First-principles data

Task: estimate the r2SCAN shifted to the HSE06 gap result for LiCaSb (No. 62).
Answer: calculated optical absorption onset relative to Eg 0.61 eV, direct absorption edge (α = 10 μm⁻¹) 2.45 eV, direct-transition absorption coefficient α(589 nm) 3.8 per μm and ideal solar cell efficiency for a 0.5 μm thick absorber with direct absorption only 17.3 %